First-principles data

## Rb3Au3Sb2 [R-3m]
r2SCAN+rVV10 results
per-atom electron population of the occupied Sb(5p) states: 4.2
antimony 5p band centre (filled states only, valence band top at zero): -1.69 eV

## Cu2 La2 Sc1 [P4/mbm, no. 127]
r2SCAN meta-GGA results
per-atom electron population of the occupied Cu(3d) states: 9.7
copper 3d band centre (filled states only, Fermi level at zero): -3.29 eV

## Ag1 Ce1 Si2 [Cmcm, no. 63]
r2SCAN meta-GGA results
per-atom electron population of the occupied Ce(5d) states: 2.4
cerium 5d band centre (filled states only, Fermi level at zero): -2.70 eV
per-atom electron population of the occupied Ce(4f) states: 1.1
cerium 4f band centre (filled states only, Fermi level at zero): -0.47 eV
per-atom electron population of the occupied Ag(4d) states: 9.7
silver 4d band centre (filled states only, Fermi level at zero): -5.69 eV

## C10H6Cl4GaNSe2 [P-1, no. 2]
r2SCAN+rVV10 results
per-atom electron population of the occupied N(2p) states: 3.5
nitrogen 2p band centre (filled states only, valence band top at zero): -4.17 eV
per-atom electron population of the occupied H(1s) states: 0.7
hydrogen 1s band centre (filled states only, valence band top at zero): -5.63 eV
per-atom electron population of the occupied Ga(4s) states: 0.9
gallium 4s band centre (filled states only, valence band top at zero): -8.55 eV

## TiC2N6H12F6 [C2/m, no. 12]
r2SCAN+rVV10 results
per-atom electron population of the occupied H(1s) states: 0.5
hydrogen 1s band centre (filled states only, valence band top at zero): -7.36 eV
per-atom electron population of the occupied F(2p) states: 5.6
fluorine 2p band centre (filled states only, valence band top at zero): -3.59 eV

## Am1 O6 Pa2 [P-3m1, no. 164]
r2SCAN meta-GGA results
per-atom electron population of the occupied Pa(6d) states: 1.5
protactinium 6d band centre (filled states only, Fermi level at zero): -6.74 eV
per-atom electron population of the occupied Pa(5f) states: 1.6
protactinium 5f band centre (filled states only, Fermi level at zero): -4.19 eV
per-atom electron population of the occupied Am(6d) states: 1.0
americium 6d band centre (filled states only, Fermi level at zero): -5.81 eV

## tetragonal CeC2 [I4/mmm]
r2SCAN meta-GGA results
per-atom electron population of the occupied Ce(5d) states: 1.9
cerium 5d band centre (filled states only, Fermi level at zero): -3.74 eV
per-atom electron population of the occupied Ce(4f) states: 1.1
cerium 4f band centre (filled states only, Fermi level at zero): -0.62 eV
per-atom electron population of the occupied C(2p) states: 2.9
carbon 2p band centre (filled states only, Fermi level at zero): -4.36 eV

## Ag1 Ga3 Y2 [P3m1, no. 156]
r2SCAN meta-GGA results
per-atom electron population of the occupied Ga(4p) states: 2.3
gallium 4p band centre (filled states only, Fermi level at zero): -2.69 eV

## C9H12OS5 [P-1]
r2SCAN+rVV10 results
per-atom electron population of the occupied C(2p) states: 2.8
carbon 2p band centre (filled states only, valence band top at zero): -5.64 eV
per-atom electron population of the occupied H(1s) states: 0.7
hydrogen 1s band centre (filled states only, valence band top at zero): -5.73 eV
per-atom electron population of the occupied O(2p) states: 4.4
oxygen 2p band centre (filled states only, valence band top at zero): -3.94 eV

## Cr1 O3 Si1 [C2/c, no. 15]
r2SCAN+U results
per-atom electron population of the occupied Cr(3d) states: 4.4
chromium 3d band centre (filled states only, valence band top at zero): -2.31 eV
per-atom electron population of the occupied Si(3p) states: 0.9
silicon 3p band centre (filled states only, valence band top at zero): -7.98 eV
per-atom electron population of the occupied O(2p) states: 5.1
oxygen 2p band centre (filled states only, valence band top at zero): -6.26 eV

## B1 Rh2 [Fdd2, no. 43]
r2SCAN meta-GGA results
per-atom electron population of the occupied Rh(4d) states: 8.1
rhodium 4d band centre (filled states only, Fermi level at zero): -2.96 eV
per-atom electron population of the occupied B(2p) states: 2.4
boron 2p band centre (filled states only, Fermi level at zero): -4.50 eV

## In5 Ni1 Sr1 [P4/mmm, no. 123]
r2SCAN meta-GGA results
per-atom electron population of the occupied Ni(3d) states: 8.9
nickel 3d band centre (filled states only, Fermi level at zero): -1.82 eV
per-atom electron population of the occupied In(5s) states: 1.2
indium 5s band centre (filled states only, Fermi level at zero): -5.35 eV
per-atom electron population of the occupied In(5p) states: 2.1
indium 5p band centre (filled states only, Fermi level at zero): -2.91 eV

## Cr2 K4 O7 [C2, no. 5]
r2SCAN+U results
per-atom electron population of the occupied K(3p) states: 6.0
potassium 3p band centre (filled states only, valence band top at zero): -13.64 eV
per-atom electron population of the occupied Cr(3d) states: 4.0
chromium 3d band centre (filled states only, valence band top at zero): -4.89 eV
per-atom electron population of the occupied O(2p) states: 4.9
oxygen 2p band centre (filled states only, valence band top at zero): -3.89 eV

## Pb2O3 (lead sesquioxide) [Pmn2_1, no. 31]
r2SCAN meta-GGA results
per-atom electron population of the occupied Pb(6s) states: 1.4
lead 6s band centre (filled states only, valence band top at zero): -6.48 eV
per-atom electron population of the occupied Pb(6p) states: 1.0
lead 6p band centre (filled states only, valence band top at zero): -3.38 eV
per-atom electron population of the occupied O(2p) states: 4.9
oxygen 2p band centre (filled states only, valence band top at zero): -2.43 eV

## C10H11BrN3O3Re [P-1, no. 2]
r2SCAN+rVV10 results
per-atom electron population of the occupied Re(5d) states: 5.8
rhenium 5d band centre (filled states only, valence band top at zero): -2.42 eV
per-atom electron population of the occupied C(2p) states: 2.6
carbon 2p band centre (filled states only, valence band top at zero): -5.25 eV
per-atom electron population of the occupied O(2p) states: 4.5
oxygen 2p band centre (filled states only, valence band top at zero): -5.87 eV

## Cu1 Ga2 La1 Pd1 [I-4m2, no. 119]
r2SCAN meta-GGA results
per-atom electron population of the occupied La(5d) states: 2.0
lanthanum 5d band centre (filled states only, Fermi level at zero): -2.31 eV
per-atom electron population of the occupied La(4f) states: 0.1
lanthanum 4f band centre (filled states only, Fermi level at zero): -1.86 eV
per-atom electron population of the occupied Pd(4d) states: 9.3
palladium 4d band centre (filled states only, Fermi level at zero): -3.35 eV

## Bi1 Cu2 Sc2 [P4/mbm, no. 127]
r2SCAN meta-GGA results
per-atom electron population of the occupied Sc(3d) states: 1.9
scandium 3d band centre (filled states only, Fermi level at zero): -1.82 eV
per-atom electron population of the occupied Cu(3d) states: 9.7
copper 3d band centre (filled states only, Fermi level at zero): -3.43 eV
per-atom electron population of the occupied Bi(6s) states: 1.7
bismuth 6s band centre (filled states only, Fermi level at zero): -11.63 eV

## Co1 Mn5 [C2/m, no. 12]
r2SCAN meta-GGA results
per-atom electron population of the occupied Mn(3d) states: 5.6
manganese 3d band centre (filled states only, Fermi level at zero): -3.42 eV
per-atom electron population of the occupied Co(3d) states: 7.8
cobalt 3d band centre (filled states only, Fermi level at zero): -2.37 eV

## Pt3InB [R-3m]
r2SCAN meta-GGA results
per-atom electron population of the occupied Pt(5d) states: 8.9
platinum 5d band centre (filled states only, Fermi level at zero): -3.84 eV
per-atom electron population of the occupied In(5s) states: 1.2
indium 5s band centre (filled states only, Fermi level at zero): -6.12 eV
per-atom electron population of the occupied In(5p) states: 2.0
indium 5p band centre (filled states only, Fermi level at zero): -4.20 eV

## Ac1 Be1 Ge1 H1 [P3m1, no. 156]
r2SCAN meta-GGA results
per-atom electron population of the occupied Ge(4p) states: 2.9
germanium 4p band centre (filled states only, valence band top at zero): -1.71 eV
per-atom electron population of the occupied H(1s) states: 0.9
hydrogen 1s band centre (filled states only, valence band top at zero): -5.14 eV

## Rh4 Sn3 Y2 [Cmce, no. 64]
r2SCAN meta-GGA results
per-atom electron population of the occupied Y(4d) states: 1.9
yttrium 4d band centre (filled states only, Fermi level at zero): -2.61 eV
per-atom electron population of the occupied Rh(4d) states: 8.5
rhodium 4d band centre (filled states only, Fermi level at zero): -2.51 eV
per-atom electron population of the occupied Sn(5s) states: 1.3
tin 5s band centre (filled states only, Fermi level at zero): -8.30 eV

## As3 Cu2 La2 O1 [P2_1/m, no. 11]
r2SCAN meta-GGA results
per-atom electron population of the occupied La(5d) states: 1.7
lanthanum 5d band centre (filled states only, Fermi level at zero): -3.07 eV
per-atom electron population of the occupied La(4f) states: 0.2
lanthanum 4f band centre (filled states only, Fermi level at zero): -2.28 eV
per-atom electron population of the occupied Cu(3d) states: 9.7
copper 3d band centre (filled states only, Fermi level at zero): -2.92 eV

## Sn2 Ta3 V3 [R32, no. 155]
r2SCAN meta-GGA results
per-atom electron population of the occupied Ta(5d) states: 4.2
tantalum 5d band centre (filled states only, Fermi level at zero): -1.93 eV
per-atom electron population of the occupied V(3d) states: 3.9
vanadium 3d band centre (filled states only, Fermi level at zero): -1.41 eV
per-atom electron population of the occupied Sn(5s) states: 1.3
tin 5s band centre (filled states only, Fermi level at zero): -8.55 eV

## Gd2SiI2 [P-3m1]
r2SCAN+rVV10 results
per-atom electron population of the occupied Gd(5d) states: 2.0
per-atom electron population of the occupied Gd(4f) states: 7.0
gadolinium 4f band centre (filled states only, valence band top at zero): -5.18 eV
per-atom electron population of the occupied Si(3p) states: 3.3
silicon 3p band centre (filled states only, valence band top at zero): -0.99 eV
per-atom electron population of the occupied I(5p) states: 5.2